DFT results

[DFT (r2SCAN)] KRuO3 (space group P6_3/mmc): mass per unit volume = 4.97 g/cc, E_coh per atom = 4.55 eV atom⁻¹
[vdW-DF-cx] ordered BeTe0.5Se0.5 (space group R3m): mass per unit volume = 4.71 g/cc, E_hull (compound itself excluded from the hull) = 43 meV per atom
[r2SCAN+rVV10] LiAsO3 (space group C2/c): mass per unit volume = 3.81 g/cc, E_hull (compound itself excluded from the hull) = 45 meV per atom, E_coh per atom = 4.37 eV atom⁻¹ [measured: density 3.66 g/cm³ (single crystal, pycnometry)]
[DFT (r2SCAN)] PaFe4P12 (space group Im-3): mass per unit volume = 5.88 g/cc, E_hull (compound itself excluded from the hull) = -17 meV per atom, E_coh per atom = 4.42 eV atom⁻¹